Computed values

* cobalt gallium selenide (CoGa₂Se₄) [I4̄]: DFT (r2SCAN) bulk over shear modulus 1.65, longitudinal sound speed 3.94 km/s, transverse sound speed 2.28 km/s, mean sound speed 2.53 km/s, Debye temperature 262 K, minimum lattice thermal conductivity 0.57 W/(m K)